Q: What does PET-OMat-S (machine-learned potential) give for trigonal InGaPSb (P3m1, #156)?
A: The unit-cell volume (4 atoms) is 113.7 Å³.

Q: What does MACE-MPA-0 (machine-learned potential) give for orthorhombic Ni₃RuGeSi (Pmn2₁, #31)?
A: The unit cell volume is 144.4 Å³ and the number of formula units Z is 2.

Q: What does PBE give for cubic thallium hexachlorostannate (Fm3̄m, #225)?
A: The volume of the conventional unit cell (Z = 4) is 1085 Å³.

Task: estimate the PBEsol result for tetragonal SrZn₂SiAs (I4mm, #107).
Answer: unit cell volume (Z = 2) 196.4 Å³